Computed values

crystal; symmetry; case; method; mass loss as O₂ in the first decomposition step [%]
Pt2Ga2O7; C2/m; species: O2, start: crystal; r²SCAN; 3.3